First-principles data

Task: estimate the DFT-r2SCAN result for intermetallic ThRhSn [P6̄2m].
Answer: maximum phonon energy 26 meV

Task: estimate the r2SCAN+rVV10 with HSE06 band edges result for Li on the Ca site (Li(Ca)) in barium calcium telluride (BaCa₅Te₆) [C2/m] (Wyckoff position 2d (0, 0.5, 0.5), growth conditions most favorable for the defect) (remark: further charges may be stable).
Answer: E_form (EF at midgap) 0.10 eV

Q: What does DFT-PBEsol give for Ca₂MgAsSb [Cmc2₁] (remark: doubtful)?
A: The static relative permittivity is 16.9.

Q: What does DFT-r2SCAN give for intermetallic CaScAg₄ [Cmmm]?
A: The Bader volume averaged over Ca sites is 12.8 Å³, the Bader volume averaged over Sc sites is 12.4 Å³ and the Bader volume averaged over Ag sites is 23.7 Å³.

Task: estimate the PET-OMat-S (machine-learned potential) result for intermetallic Hf₂FeCu [Fm3̄m].
Answer: K0 144 GPa

Q: What does DFT-r2SCAN give for NbRh2Zn [I4/mmm]?
A: The cell parameter a is 4.084 angstrom, the c-axis lattice parameter is 6.995 angstrom, the theoretical density is 10.36 g/cc, the avg. NN distance rNN is 2.689 angstrom, the smallest first-neighbour distance of rhodium is 2.689 angstrom and the distance from rhodium to the furthest atom in its first coordination sphere is 2.888 angstrom.

Q: What does DFT-r2SCAN give for intermetallic TaPd₈Au₂ [C2/m]?
A: The N(EF) with SOC is 0.33 per eV per atom.

Task: estimate the DFT-r2SCAN result for cesium rubidium zinc germanide (Cs₃RbZn₂Ge₂) [Pm].
Answer: effective mass of electrons 0.68 m_0

Q: What does r2SCAN with HSE06 band edges give for a Sr-site vacancy (V(Sr)) in Sr₂GeO₄ [Fddd]?
A: The ZPL of the conduction-band-to-defect transition (initial charge state -1) is 2.96 eV, the relaxation energy for electron capture in charge state -1 is 1.22 eV, the mean phonon energy ħω for electron capture at q = -1 is 51 meV, the Huang–Rhys factor S (lower bound, electron capture, q = -1) is 23.7, the classical activation energy for non-radiative electron capture by a centre of charge -1 is 0.62 eV and the emission peak energy for radiative electron capture in charge state -1 is 1.74 eV.

Task: estimate the DFT-r2SCAN result for hafnium germanide (Hf₂Ge) [P6̄2m].
Answer: theoretical density 12.25 g/cc, E_hull (compound itself excluded from the hull) 45 meV per atom, cohesion energy 6.21 eV per atom and density of states at the Fermi energy 0.34 per eV per atom

Task: estimate the DFT-r2SCAN result for intermetallic SrAu₄Ga₄ [P4₂/nmc].
Answer: Sr 4d partial density of states at the Fermi level per eV per Sr atom 0.43, Au 5d partial density of states at the Fermi level per eV per Au atom 0.090, Ga 4s partial density of states at the Fermi level per eV per Ga atom 0.089 and Ga 4p partial density of states at the Fermi level per eV per Ga atom 0.42

Task: estimate the DFT-HSE06 result for titanium silicide (Ti₂Si) [Immm] (remark: doubtful: it includes the strain energy of another functional's geometry).
Answer: formation energy -0.53 eV per atom

Task: estimate the r2SCAN+U result for ZnFeSnO4 [P4122].
Answer: Bader volume averaged over Zn sites 8.8 Å³, Bader volume averaged over Fe sites 12.2 Å³, Bader volume averaged over Sn sites 9.8 Å³ and Bader volume averaged over O sites 13.1 Å³

Task: estimate the r2SCAN+rVV10 result for monolayer SnS in contact with Ag(100).
Answer: unrelaxed work of adhesion 0.846 J/m^2, vertical distance between the monolayer and the surface 2.621 angstrom, contact work function 4.254 eV and ΔE_vac on adding the sheet -0.363 eV

Task: estimate the r2SCAN + spin-orbit coupling result for radium nickel sulfide (RaNi₂S₄) [P2₁/m].
Answer: SOC-induced valence-band spin splitting 0.00 meV, VB spin-splitting coefficient α 0.00 eV Å, SOC-induced conduction-band spin splitting 0.00 meV and CB spin-splitting coefficient α 0.00 eV Å

Q: What does r2SCAN + spin-orbit coupling give for electrons in Al8C3N4 [R-3m] (remark: The undoped crystal's own electrons and holes change the coefficient by 10 μV/K or more up to 10²¹ per cm³ at 300 K, up to 10²¹ at 600 K and up to 10²¹ at 900 K, and the second set's often at heavier doping and lower temperature too. Those values hang on the overlap, and on giving electrons and holes the same relaxation time. r2SCAN can close a real gap. HSE06 gives these bands no gap)?
A: The Seebeck coefficient (1e+18 cm⁻³ doping, 900 K) is -3 μV/K, the Seebeck coefficient (1e+19 cm⁻³ doping, 900 K) is -3 μV/K, the Seebeck coefficient (1e+20 cm⁻³ doping, 900 K) is -3 μV/K and the Seebeck coefficient (1e+21 cm⁻³ doping, 900 K) is -7 μV/K.